Calculated properties

[r2SCAN+U] tetragonal BiCoIrO6 (P42nm), temperature: 600 K: frequency below which heat is carried in 100 nm grains (50%) = 72 cm-1, frequency below which heat is carried in 100 nm grains (90%) = 167 cm-1
[r2SCAN] Y2Pt6P (R-3m), (0001) surface, 17.0 Å film: density of states within about 0.2 eV of the Fermi level = 0.293 states/eV per atom
[r2SCAN+U] rhombohedral BiNi2FeO6 (R3): isochoric specific heat at 298 K = 0.410 J/(g K)
[r2SCAN+rVV10] cubic Cs2NpBr6 (Fm-3m): mean on site force constant (Cs) = 18 N/m, mean on site force constant (Np) = 237 N/m, mean on site force constant (Br) = 56 N/m